DFT results

* K3Lu3Se4S2 (C2/m): DFT-HSE06 average distance from Se to its 3 nearest neighbors 2.841 Å, average distance from S to its 3 nearest neighbors 2.716 Å